Computed values

According to HSEsol, HfZr3Sn4O12 in #1 has a volume of the conventional unit cell of 266.4 Å³ and a number of atoms in the cell of 20.
According to r²SCAN+rVV10, CTe2 in Cmce has a unit cell volume (12 atoms) of 403.4 Å³.
At the DFT (PBEsol) level, Ni3Ag3Sn2 in Amm2 shows a volume of the conventional unit cell (16 atoms) of 244.6 Å³.
According to HSE06 hybrid DFT, CsLiPdF6 in P312 has a unit cell volume of 161.0 Å³ and a number of formula units Z of 1.
At the r2SCAN meta-GGA level, Sc2Zn3Sn in #69 shows a cell volume of 889.0 Å³, a number of formula units Z of 8 and a volume per atom of 18.52 Å³.
At the DFT (PBEsol) level, PbSnTe2 in R-3m shows a cell volume (hexagonal axes) of 387.4 Å³ and a number of atoms in the cell of 12.
According to r2SCAN meta-GGA, Cu2GeS2Se in Imm2 has a unit cell volume of 232.0 Å³ and a number of atoms in the cell of 12.
According to r2SCAN meta-GGA, Mg2ZrO4 in #55 has a conventional cell volume of 159.9 Å³ and a number of formula units Z of 2.
According to r2SCAN meta-GGA, Mg3SiO4F2 in #62 has a cell volume V (40 atoms) of 420.4 Å³.
According to DFT (PBE), ZrOSe in #198 has a unit-cell volume of 202.4 Å³ and a number of formula units Z of 4.
According to r2SCAN meta-GGA, Y2CuGa in #225 has a conventional cell volume of 351.8 Å³ and a number of formula units Z of 4.
At the r2SCAN meta-GGA level, FeTh5Se4 in #12 shows a unit-cell volume (20 atoms) of 526.8 Å³.